Simulation summary

Q: What does r²SCAN give for La$_{3}$Rh$_{2}$Si$_{3}$ (space group Cmcm)?
A: The main component V$_{zz}$ of the EFG tensor at Rh is 4.51 ×10²¹ V/m² and the EFG asymmetry parameter η at the Rh site is 0.38.

Q: What does r2SCAN+rVV10 give for La2GeTe (space group Pmmn)?
A: The main component V$_{zz}$ of the EFG tensor at Ge is 3.38 ×10²¹ V/m², the EFG asymmetry parameter η at the Ge site is 0.42, the magnitude of the Ge quadrupole coupling constant is 16.0 MHz, the highest-frequency Ge NQR line is 2.63 MHz, the main component V$_{zz}$ of the EFG tensor at Te is -3.86 ×10²¹ V/m² and the EFG asymmetry parameter η at the Te site is 0.18.

Task: estimate the r²SCAN result for VGaAsO (space group P4/nmm).
Answer: main component V$_{zz}$ of the EFG tensor at V 4.88 ×10²¹ V/m², EFG asymmetry parameter η at the V site 0.14, magnitude of the V quadrupole coupling constant 6.14 MHz, highest-frequency V NQR line 1.31 MHz, main component V$_{zz}$ of the EFG tensor at Ga -2.14 ×10²¹ V/m² and EFG asymmetry parameter η at the Ga site 0.09

Q: What does r²SCAN give for Cs$_{3}$Ge$_{2}$BO$_{7}$ (space group C2/c)?
A: The main component V$_{zz}$ of the EFG tensor at Ge is -8.56 ×10²¹ V/m², the EFG asymmetry parameter η at the Ge site is 0.67, the magnitude of the Ge quadrupole coupling constant is 40.6 MHz, the highest-frequency Ge NQR line is 6.51 MHz, the main component V$_{zz}$ of the EFG tensor at B is -0.124 ×10²¹ V/m² and the EFG asymmetry parameter η at the B site is 0.75.

Task: estimate the r²SCAN result for Sr$_{2}$Mg$_{15}$Zn$_{2}$ (space group R-3m).
Answer: main component V$_{zz}$ of the EFG tensor at Sr 0.51 ×10²¹ V/m², EFG asymmetry parameter η at the Sr site 0.00, magnitude of the Sr quadrupole coupling constant 3.75 MHz, highest-frequency Sr NQR line 0.625 MHz, main component V$_{zz}$ of the EFG tensor at Zn -1.20 ×10²¹ V/m² and EFG asymmetry parameter η at the Zn site 0.00

Task: estimate the r2SCAN+U+rVV10 result for W$_{2}$OF$_{8}$ (space group P1).
Answer: main component V$_{zz}$ of the EFG tensor at O 5.51 ×10²¹ V/m², EFG asymmetry parameter η at the O site 0.65, magnitude of the O quadrupole coupling constant 3.41 MHz and highest-frequency O NQR line 0.957 MHz

Q: What does r2SCAN+rVV10 give for CH$_{8}$BLiN$_{2}$O (space group C2/c)?
A: The main component V$_{zz}$ of the EFG tensor at B is -0.31 ×10²¹ V/m², the EFG asymmetry parameter η at the B site is 0.81, the magnitude of the B quadrupole coupling constant is 0.300 MHz, the highest-frequency B NQR line is 0.165 MHz, the main component V$_{zz}$ of the EFG tensor at C is 2.91 ×10²¹ V/m² and the EFG asymmetry parameter η at the C site is 0.01.

Q: What does r²SCAN give for CoPSe (space group Pbca)?
A: The main component V$_{zz}$ of the EFG tensor at Se is 15.6 ×10²¹ V/m² and the EFG asymmetry parameter η at the Se site is 0.27.

Q: What does r²SCAN give for Sc$_{4}$Ga$_{5}$Si$_{2}$ (space group P2/m)?
A: The main component V$_{zz}$ of the EFG tensor at Si is -2.10 ×10²¹ V/m² and the EFG asymmetry parameter η at the Si site is 0.52.

Task: estimate the r²SCAN result for AgHfSi2O7 (space group C2).
Answer: main component V$_{zz}$ of the EFG tensor at Ag -12.4 ×10²¹ V/m², EFG asymmetry parameter η at the Ag site 0.19, main component V$_{zz}$ of the EFG tensor at Hf 19.6 ×10²¹ V/m², EFG asymmetry parameter η at the Hf site 0.19, magnitude of the Hf quadrupole coupling constant 1597 MHz and highest-frequency Hf NQR line 341 MHz

Task: estimate the r²SCAN result for chalcopyrite NaPN$_{2}$.
Answer: main component V$_{zz}$ of the EFG tensor at N 6.13 ×10²¹ V/m², EFG asymmetry parameter η at the N site 0.10, magnitude of the N quadrupole coupling constant 3.03 MHz and highest-frequency N NQR line 2.35 MHz

Q: What does r²SCAN give for HfTiNbPd (space group P4mm)?
A: The main component V$_{zz}$ of the EFG tensor at Pd is -9.45 ×10²¹ V/m², the EFG asymmetry parameter η at the Pd site is 0.00, the magnitude of the Pd quadrupole coupling constant is 151 MHz and the highest-frequency Pd NQR line is 45.2 MHz.

Task: estimate the r²SCAN result for Pr3NbO7 (space group Cmcm).
Answer: main component V$_{zz}$ of the EFG tensor at Nb 5.94 ×10²¹ V/m², EFG asymmetry parameter η at the Nb site 0.49, magnitude of the Nb quadrupole coupling constant 46.0 MHz and highest-frequency Nb NQR line 7.51 MHz

Q: What does r²SCAN give for barium metaniobate (space group Pbam)?
A: The main component V$_{zz}$ of the EFG tensor at Ba is 11.9 ×10²¹ V/m², the EFG asymmetry parameter η at the Ba site is 0.04, the magnitude of the Ba quadrupole coupling constant is 67.7 MHz, the highest-frequency Ba NQR line is 33.9 MHz, the main component V$_{zz}$ of the EFG tensor at Nb is -6.74 ×10²¹ V/m² and the EFG asymmetry parameter η at the Nb site is 0.85.

Task: estimate the r²SCAN result for Hf$_{2}$PtCu (space group P2$_{1}$/m).
Answer: main component V$_{zz}$ of the EFG tensor at Cu 5.37 ×10²¹ V/m², EFG asymmetry parameter η at the Cu site 0.21, magnitude of the Cu quadrupole coupling constant 28.6 MHz and highest-frequency Cu NQR line 14.4 MHz

Task: estimate the r²SCAN result for MgZn2Sb2 (space group P-3m1).
Answer: main component V$_{zz}$ of the EFG tensor at Mg 0.12 ×10²¹ V/m², EFG asymmetry parameter η at the Mg site 0.00, magnitude of the Mg quadrupole coupling constant 0.587 MHz, highest-frequency Mg NQR line 0.176 MHz, main component V$_{zz}$ of the EFG tensor at Zn 0.06 ×10²¹ V/m² and EFG asymmetry parameter η at the Zn site 0.00

Q: What does r²SCAN give for Sr4SnN4 (space group P-1)?
A: The main component V$_{zz}$ of the EFG tensor at Sn is -4.57 ×10²¹ V/m² and the EFG asymmetry parameter η at the Sn site is 0.46.

Task: estimate the r2SCAN+rVV10 result for RbSiHSe3 (space group C2/m).
Answer: main component V$_{zz}$ of the EFG tensor at H 0.29 ×10²¹ V/m², EFG asymmetry parameter η at the H site 0.22, magnitude of the H quadrupole coupling constant 0.020 MHz and highest-frequency H NQR line 0.016 MHz

Task: estimate the r²SCAN result for TlCd$_{3}$O$_{4}$ (space group Pmn2$_{1}$).
Answer: main component V$_{zz}$ of the EFG tensor at Tl 2.70 ×10²¹ V/m² and EFG asymmetry parameter η at the Tl site 0.06

Q: What does r²SCAN give for Y$_{2}$CuGa$_{2}$ (space group P4/mbm)?
A: The main component V$_{zz}$ of the EFG tensor at Y is -5.31 ×10²¹ V/m², the EFG asymmetry parameter η at the Y site is 0.82, the main component V$_{zz}$ of the EFG tensor at Cu is -0.36 ×10²¹ V/m², the EFG asymmetry parameter η at the Cu site is 0.00, the magnitude of the Cu quadrupole coupling constant is 1.90 MHz and the highest-frequency Cu NQR line is 0.950 MHz.

Q: What does r²SCAN give for CaLaPd$_{2}$Pt$_{6}$B$_{2}$ (space group P6/mmm)?
A: The main component V$_{zz}$ of the EFG tensor at Ca is 3.09 ×10²¹ V/m², the EFG asymmetry parameter η at the Ca site is 0.00, the magnitude of the Ca quadrupole coupling constant is 3.04 MHz, the highest-frequency Ca NQR line is 0.652 MHz, the main component V$_{zz}$ of the EFG tensor at La is 14.4 ×10²¹ V/m² and the EFG asymmetry parameter η at the La site is 0.00.

Task: estimate the r2SCAN+rVV10 result for Na$_{2}$SnBr$_{6}$ (space group P-31m).
Answer: main component V$_{zz}$ of the EFG tensor at Na 0.21 ×10²¹ V/m², EFG asymmetry parameter η at the Na site 0.00, magnitude of the Na quadrupole coupling constant 0.534 MHz, highest-frequency Na NQR line 0.267 MHz, main component V$_{zz}$ of the EFG tensor at Sn -0.006 ×10²¹ V/m² and EFG asymmetry parameter η at the Sn site 0.00

Task: estimate the r²SCAN result for Cu4RuSc (space group No. 216).
Answer: main component V$_{zz}$ of the EFG tensor at Sc 0.00 ×10²¹ V/m², main component V$_{zz}$ of the EFG tensor at Ru 0.00 ×10²¹ V/m², main component V$_{zz}$ of the EFG tensor at Cu -0.62 ×10²¹ V/m², EFG asymmetry parameter η at the Cu site 0.00, magnitude of the Cu quadrupole coupling constant 3.31 MHz and highest-frequency Cu NQR line 1.66 MHz

Task: estimate the r²SCAN result for LaY$_{2}$Ga$_{4}$ (space group Immm).
Answer: main component V$_{zz}$ of the EFG tensor at La -5.22 ×10²¹ V/m², EFG asymmetry parameter η at the La site 0.35, magnitude of the La quadrupole coupling constant 26.0 MHz, highest-frequency La NQR line 5.51 MHz, main component V$_{zz}$ of the EFG tensor at Y 1.67 ×10²¹ V/m² and EFG asymmetry parameter η at the Y site 0.69

Q: What does r2SCAN+rVV10 give for sulphur trioxide (space group P2$_{1}$/c)?
A: The main component V$_{zz}$ of the EFG tensor at S is -10.9 ×10²¹ V/m², the EFG asymmetry parameter η at the S site is 0.42, the magnitude of the S quadrupole coupling constant is 18.3 MHz and the highest-frequency S NQR line is 9.41 MHz.

Task: estimate the r²SCAN result for K$_{2}$RuOF$_{4}$ (space group Pbam).
Answer: main component V$_{zz}$ of the EFG tensor at K 1.49 ×10²¹ V/m², EFG asymmetry parameter η at the K site 0.80, magnitude of the K quadrupole coupling constant 2.18 MHz, highest-frequency K NQR line 1.20 MHz, main component V$_{zz}$ of the EFG tensor at Ru 1.85 ×10²¹ V/m² and EFG asymmetry parameter η at the Ru site 0.33

Q: What does r²SCAN give for Ti$_{2}$CoIr$_{2}$CuAl$_{2}$ (space group P-4m2)?
A: The main component V$_{zz}$ of the EFG tensor at Ti is -0.46 ×10²¹ V/m², the EFG asymmetry parameter η at the Ti site is 0.93, the magnitude of the Ti quadrupole coupling constant is 2.78 MHz, the highest-frequency Ti NQR line is 0.539 MHz, the main component V$_{zz}$ of the EFG tensor at Co is 0.09 ×10²¹ V/m² and the EFG asymmetry parameter η at the Co site is 0.00.

Q: What does r2SCAN+rVV10 give for KHoS$_{2}$ (space group R-3m)?
A: The main component V$_{zz}$ of the EFG tensor at K is -1.95 ×10²¹ V/m², the EFG asymmetry parameter η at the K site is 0.00, the magnitude of the K quadrupole coupling constant is 2.85 MHz and the highest-frequency K NQR line is 1.42 MHz.

Q: What does r2SCAN+rVV10 give for Ba3Ce2ZrAs6 (space group C2/m)?
A: The main component V$_{zz}$ of the EFG tensor at Zr is 0.47 ×10²¹ V/m², the EFG asymmetry parameter η at the Zr site is 0.19, the magnitude of the Zr quadrupole coupling constant is 1.99 MHz and the highest-frequency Zr NQR line is 0.594 MHz.

Task: estimate the r²SCAN result for Ba$_{2}$MgPt$_{2}$Sn$_{3}$ (space group Cm).
Answer: main component V$_{zz}$ of the EFG tensor at Mg 2.69 ×10²¹ V/m², EFG asymmetry parameter η at the Mg site 0.19, magnitude of the Mg quadrupole coupling constant 12.9 MHz and highest-frequency Mg NQR line 3.85 MHz

Task: estimate the r²SCAN result for La$_{2}$Zn$_{4}$InGa$_{3}$ (space group P-4m2).
Answer: main component V$_{zz}$ of the EFG tensor at La 6.40 ×10²¹ V/m², EFG asymmetry parameter η at the La site 0.13, magnitude of the La quadrupole coupling constant 31.9 MHz, highest-frequency La NQR line 6.82 MHz, main component V$_{zz}$ of the EFG tensor at In -13.2 ×10²¹ V/m² and EFG asymmetry parameter η at the In site 0.00

Q: What does r²SCAN give for ThNiAs (space group I4$_{1}$md)?
A: The main component V$_{zz}$ of the EFG tensor at Th is 2.22 ×10²¹ V/m², the EFG asymmetry parameter η at the Th site is 0.37, the magnitude of the Th quadrupole coupling constant is 167 MHz, the highest-frequency Th NQR line is 48.7 MHz, the main component V$_{zz}$ of the EFG tensor at Ni is 3.37 ×10²¹ V/m² and the EFG asymmetry parameter η at the Ni site is 0.09.